DFT results

Task: estimate the r²SCAN with HSE06 band edges result for a Ga interstitial (Ga_i) in SnGaBaH (P3m1, trigonal) (remark: further charges may be stable).
Answer: transition level above valence band (+3/+2) 0.17 eV, transition level below conduction band (+3/+2) 0.65 eV, transition level above valence band (+2/+1) 0.21 eV, transition level below conduction band (+2/+1) 0.61 eV, transition level above valence band (+1/0) 0.82 eV and transition level below conduction band (+1/0) 0.00 eV